Simulation summary

Boltzmann equation in the hybrid HSE06, with Be's mass set to 200 gives As2BeGe [I-42d, No. 122] (temperature: 300, grain: 20, mass of: Be, mass: 200.0) a mean lattice thermal conductivity at 300 K by the Boltzmann equation in HSE06, with one element's mass changed of 25.09 W/(m K), a lattice thermal conductivity in its best direction at 300 K by the Boltzmann equation in HSE06, with one element's mass changed of 25.53 W/(m K), a lattice thermal conductivity in its worst direction at 300 K by the Boltzmann equation in HSE06, with one element's mass changed of 24.87 W/(m K), a ratio of the best direction's lattice thermal conductivity to the worst's at 300 K by the Boltzmann equation in HSE06, with one element's mass changed of 1.03, a mean lattice thermal conductivity with one isotope of each element at 300 K by the Boltzmann equation in HSE06, with one element's mass changed of 25.33 W/(m K) and a mean width of the phonons, as a share of their frequency, at 300 K by the Boltzmann equation in HSE06, with one element's mass changed of 0.62 %.